Crystal; Symmetry; Case; Theory; Remark; Result
As2S4Sn3Te2; R-3m, rhombohedral; -; r²SCAN+rVV10; -; "minimum arsenic–tellurium bond distance d_min 2.79 Å; minimum arsenic–sulfur bond distance d_min 2.81 Å; minimum tin–sulfur bond distance d_min 2.82 Å"
HfCo5; Cmmm; -; HSEsol; doubtful: the run may have ended in a false, metastable or unconverged electronic or spin state; "D(E) averaged from about 0.2 eV below to about 0.2 eV above EF 0.360 states/eV per atom; spin polarization near EF -57.47 %; largest on-site spin moment 1.869 Bohr magnetons"
S3Sc2; Fddd, orthorhombic; +2.4% equibiaxial strain in (001); SevenNet-l3i5 (machine-learned potential); -; atomic volume 22.3 Å3/atom
AgAlTe2; Pmn2_1, orthorhombic; -1.6% equibiaxial strain in (100); DFT (PBEsol); -; softest optical mode frequency at q = 0 (negative if unstable) 20.27 1/cm